DFT results

Q: What does r²SCAN+rVV10 give for orthorhombic YBF in Cmcm?
A: The unit-cell volume is 157.1 Å³, the number of formula units Z is 4 and the volume per atom is 13.09 Å³.

Q: What does r2SCAN give for monoclinic intermetallic LaMg$_9$Zn$_3$ in C2/m?
A: The unit-cell volume (26 atoms) is 551.5 Å³.

Task: estimate the SevenNet-l3i5 (machine-learned potential) result for La2YBiO4Te2 in Amm2.
Answer: unit-cell volume 430.1 Å³, number of atoms in the cell 20 and volume per atom 21.50 Å³

Q: What does r2SCAN give for orthorhombic potassium copper hydride (KCu$_2$H$_3$) in Cmcm?
A: The unit-cell volume is 346.6 Å³ and the number of formula units Z is 4.

Q: What does MACE-MPA-0 (machine-learned potential) give for monoclinic barium yttrium lutetium oxide (Ba$_4$YLu$_3$O$_{10}$) in C2?
A: The unit-cell volume is 664.6 Å³, the number of atoms in the cell is 36 and the volume per atom is 18.46 Å³.

Q: What does MACE-MPA-0 (machine-learned potential) give for orthorhombic vanadium ruthenium niobium oxide (VRuNb$_2$O$_8$) in Immm?
A: The unit-cell volume (24 atoms) is 277.0 Å³.

Q: What does r2SCAN give for CoPtF6 in R-3?
A: The unit-cell volume (hexagonal axes, Z = 3) is 294.2 Å³.

Task: estimate the r²SCAN+rVV10 result for SrZnO2 in Pnma.
Answer: unit-cell volume (16 atoms) 217.0 Å³

Q: What does HSEsol give for monoclinic KAgTa$_2$Si$_4$O$_{14}$ in Pc?
A: The unit-cell volume (Z = 2) is 597.1 Å³.

Q: What does BEEF-vdW give for tetragonal intermetallic VCrPt$_6$ in P4/mmm?
A: The unit-cell volume is 122.1 Å³ and the number of formula units Z is 1.

Q: What does LDA give for rhombohedral cobalt nickel silicide (Co$_3$NiSi$_4$) in R3?
A: The unit-cell volume (hexagonal axes) is 251.3 Å³ and the number of atoms in the cell is 24.

Task: estimate the PET-OMat-S (machine-learned potential) result for trigonal scandium aluminum nitride (ScAlN$_2$) in P3m1.
Answer: unit-cell volume (4 atoms) 50.36 Å³ and volume per atom 12.59 Å³

Q: What does GFN1-xTB (tight binding) give for monoclinic indium gallium nitride (In$_3$Ga$_5$N$_8$) in Pm?
A: The unit-cell volume (16 atoms) is 229.6 Å³.

Q: What does PBEsol give for rhombohedral NaPCO in R3m (remark: doubtful)?
A: The unit-cell volume (hexagonal axes, 12 atoms) is 248.9 Å³.

Task: estimate the SevenNet-l3i5 (machine-learned potential) result for LaB12Si in P4/mmm.
Answer: unit-cell volume (Z = 1) 144.0 Å³ and volume per atom 10.29 Å³

Q: What does PET-OMAD-S (machine-learned potential) give for rhombohedral InGa$_5$NP$_4$As in R3?
A: The unit-cell volume (hexagonal axes, 36 atoms) is 704.5 Å³.

Q: What does SevenNet-0 (machine-learned potential) give for rhombohedral strontium scandium hafnium oxide (SrSc$_2$HfO$_6$) in R32?
A: The unit-cell volume (hexagonal axes) is 387.9 Å³ and the number of formula units Z is 3.

Q: What does r2SCAN give for Al5AsTe2Se2 in Immm?
A: The unit-cell volume is 437.6 Å³ and the number of formula units Z is 2.

Q: What does PET-MAD-S 1.6 (machine-learned potential) give for monoclinic Ga$_2$NAs in Cm?
A: The unit-cell volume is 393.7 Å³ and the number of formula units Z is 6.

Task: estimate the r2SCAN result for hexagonal BaTiS$_3$ in P6$_3$/mmc.
Answer: unit-cell volume (Z = 2) 232.7 Å³

Q: What does SOGGA give for tetragonal intermetallic Mg$_2$ScSn in P4/mmm?
A: The unit-cell volume (4 atoms) is 84.60 Å³.

Task: estimate the r2SCAN result for orthorhombic zirconium aluminum boride (Zr$_3$AlB$_4$) in Pmmm.
Answer: unit-cell volume 99.04 Å³, number of atoms in the cell 8 and volume per atom 12.38 Å³

Task: estimate the PBEsol result for rhombohedral SnGeSSe in R3m.
Answer: unit-cell volume (hexagonal axes, 12 atoms) 273.1 Å³

Task: estimate the r2SCAN result for Zr2NiGa3 in Cm.
Answer: unit-cell volume 198.8 Å³ and number of formula units Z 2